cubic NbN(100) on top of orthorhombic GaO$_{2}$H(100) by r²SCAN+rVV10 → shortest interfacial contact distance 1.89 Å, interfacial dipole shift -1.66 eV
cubic ScPt(111) on top of rhombohedral Al$_{2}$O$_{3}$(0001) by r²SCAN+rVV10 → shortest interfacial contact distance 2.30 Å, interfacial dipole shift -0.09 eV
cubic Ti$_{2}$C(100) on top of cubic SrS(100) by r²SCAN+rVV10 → shortest interfacial contact distance 2.53 Å, interfacial dipole shift 1.59 eV
Im-3m W(110) on R3m MoS2(0001) by r²SCAN+rVV10 → shortest interfacial contact distance 2.38 Å, interfacial dipole shift -0.11 eV
tetragonal CoPt(100) on top of cubic TmNiSb(110) by r²SCAN+rVV10 → shortest interfacial contact distance 2.58 Å, interfacial dipole shift 1.17 eV
I4/m Hf5Te4(110) on Pnma Ca2Ge(001) by r²SCAN+rVV10 → shortest interfacial contact distance 2.76 Å, interfacial dipole shift 0.745 eV
orthorhombic ZrSi(010) on top of cubic SrTiO$_{3}$(100) by r²SCAN+rVV10 → shortest interfacial contact distance 1.86 Å, interfacial dipole shift 0.41 eV
tetragonal TiGa$_{3}$(101) on top of tetragonal SnO$_{2}$(101) by r²SCAN+rVV10 → shortest interfacial contact distance 1.82 Å, interfacial dipole shift -1.07 eV
P4/mmm FeNi(001) on I-42m Cu2CdGeSe4(001) by r²SCAN+rVV10 → shortest interfacial contact distance 2.33 Å, interfacial dipole shift -0.33 eV
P-6m2 LiPd(10-11) on Fd-3m MgAl2O4(111), fit 3 by r²SCAN+rVV10 → shortest interfacial contact distance 1.83 Å, interfacial dipole shift 2.01 eV
SiO$_{2}$(001) [I$\bar{4}$2d] on top of cubic NaBr(100) by r²SCAN+rVV10 → shortest interfacial contact distance 2.16 Å
cubic Al(110) on top of orthorhombic NdGaO$_{3}$(001) by r²SCAN+rVV10 → shortest interfacial contact distance 1.76 Å, interfacial dipole shift -0.0198 eV
orthorhombic CuSe$_{2}$(010) on top of tetragonal RbAgO(110), coincidence cell 3 by r²SCAN+rVV10 → shortest interfacial contact distance 3.17 Å, interfacial dipole shift 1.86 eV
hexagonal NiSb(10$\bar{1}$0) on top of tetragonal HfO$_{2}$(001) by r²SCAN+rVV10 → shortest interfacial contact distance 2.74 Å, interfacial dipole shift -0.54 eV
cubic CoSi$_{2}$(111) on top of hexagonal AlN(10$\bar{1}$0), coincidence cell 2 by r²SCAN+rVV10 → shortest interfacial contact distance 1.81 Å, interfacial dipole shift 1.51 eV
hexagonal BN(0001) on top of cubic SiC$_{2}$N$_{4}$(111) by r²SCAN+rVV10 → shortest interfacial contact distance 1.55 Å